Simulation summary

Crystal & Space group & Case & Method & Remark & Result \\
\hline
orthorhombic IrScSi2 & Pnma & - & DFT-r2SCAN & - & optical reflectivity R at 450 nm 51 %; optical reflectivity R at 550 nm 50 %; optical reflectivity R at 633 nm 46 %; optical reflectivity R at 650 nm 46 % \\
MgZr2SnSe6 & R3 & - & r2SCAN+rVV10 & - & V/N 25.5 Å³/atom \\
tetragonal NiNaFr2F6 & I4/mmm & - & r2SCAN+U & - & electron effective mass 9.80 mₑ \\
rhombohedral ytterbium(III) bromide & R-3 & - & r2SCAN+rVV10 & - & mh (∥ ab) 2.1 mₑ; hole effective mass along the c axis 4.1 mₑ \\
orthorhombic Ca3GeO & Pnma & holes & r2SCAN + SOC & The undoped crystal's own electrons and holes change the coefficient by 10 μV/K or more up to 10¹⁸ per cm³ at 600 K and up to 10¹⁹ at 900 K, and the second set's often at heavier doping and lower temperature too. Those values hang on the gap, and on giving electrons and holes the same relaxation time. r2SCAN usually makes a gap too narrow. HSE06 gives these bands a gap of 0.65 eV & highest power factor normalised by the relaxation time at 600 K 19 ×10¹⁰ W/(m K² s); highest power factor normalised by the relaxation time at 900 K 37 ×10¹⁰ W/(m K² s) \\
orthorhombic NbTaSi & Fmmm & - & DFT-r2SCAN & - & ε1 at 633 nm 7.1; optical dielectric constant (imaginary part, 633 nm) 25 \\
orthorhombic IrRhMoV & Pmmm & - & DFT-r2SCAN & - & zz component of the V electric-field-gradient tensor in its principal axis system 1.67 ×10²¹ V/m²; EFG asymmetry parameter η at the V site 0.63; absolute value of the nuclear quadrupole coupling constant of vanadium 2.10 MHz; highest-frequency V NQR line 0.431 MHz; zz component of the Mo electric-field-gradient tensor in its principal axis system -1.21 ×10²¹ V/m² \\
tetragonal PdIr4Sc5 & P4/mmm & - & DFT-HSE06 & doubtful: it includes the strain energy of another functional's geometry & enthalpy of formation -1.22 eV/atom \\
monoclinic VTl4F7 & C2/m & - & r2SCAN+U & - & m*_DOS (electrons) 16 mₑ; 300 K effective density of conduction-band states NC 1.6e+21 cm⁻³; separation between the lowest conduction band and the next one of the same spin 0.34 eV; effective hole mass for density of states calculations 24 mₑ; effective valence band density of states (300 K) 2.9e+21 cm⁻³; energy offset ΔE to the next same-spin valence band 0.14 eV \\
monoclinic NpCeTl2Se4 & P2/m & - & r2SCAN+rVV10 & - & magnetic moment on the cerium atom 1.01 μ_B \\
BeSiN2(010)/Ca2Sn(100) & - & - & r2SCAN+rVV10 & - & work per unit area to separate the interface into two free surfaces 1.53 J m⁻²; shortest interatomic distance across the interface 2.33 Å; interface dipole potential 1.67 eV \\
hexagonal PbPdLi & P6_3/mmc & - & DFT-r2SCAN & - & density of states at the Fermi energy 0.33 per eV per atom \\
cubic In4PdNi3 & Im-3m & - & r2SCAN+rVV10 & doubtful & density of states within about 0.2 eV of the Fermi energy 0.385 states/eV per atom \\
Mo3WO8 & Pm-3m & - & PBEsol+SOC & doubtful: a missing or small moment may come from starting with too little spin, or none & density of states within about 0.4 eV of the Fermi energy 0.478 states/eV per atom; largest on-site spin moment 1.713 μ_B; largest magnitude of the atomic orbital moment μL 0.080 μ_B \\
orthorhombic SnAuCu2 & Ama2 & - & DFT-r2SCAN & - & plasma energy 6.42 eV; root-mean-square Fermi velocity 9.96 ×10⁵ m/s; product of resistivity and mean free path 12.1 ×10⁻¹⁶ Ω m²; minimum plasma energy ħω_p 6.16 eV; largest principal plasma frequency 6.73 eV; ρλ along the most favorable axis 10.9 ×10⁻¹⁶ Ω m² \\
tetragonal AuVNb2 & P4/mmm & - & DFT-r2SCAN & - & V/N 16.7 Å³/atom \\
orthorhombic InZn5Ag6 & Cmmm & - & DFT-r2SCAN & - & density of states at the Fermi energy 0.23 per eV per atom \\
tetragonal Ga2Zn2La & I4/mmm & - & DFT-r2SCAN & - & average La Bader charge 1.47 e; average Zn Bader charge -0.39 e; average Ga Bader charge -0.34 e \\
Ta12NbO33 & C2 & - & DFT-r2SCAN & - & average Ta Bader charge 3.07 e; average Nb Bader charge 2.78 e; average O Bader charge -1.20 e \\
cubic PdCd6O8 & Fm-3m & - & DFT-HSE06 & - & calculated min. direct gap 1.52 eV \\
orthorhombic Al2In2N3As & Pmm2 & - & DFT-HSE06 & - & minimum optical phonon frequency ω_min at the Γ point (imaginary modes negative) 69.52 cm⁻¹ \\
orthorhombic calcium ferrate(IV) & - & (001) surface, terminated by 2 O, with O beneath & DFT-r2SCAN & - & change in distance of the outermost O atoms from the slab midplane on relaxation -0.17 Å \\
CeZn2Ga2 & I4/mmm & - & DFT-r2SCAN & - & V/N 19.0 Å³/atom \\
hexagonal Mn3C6N8S3 & P-6 & - & r2SCAN+U+rVV10, by a search for non-collinear orders & - & total magnetic moment allowing for noncollinear order 0.00 μB per formula unit \\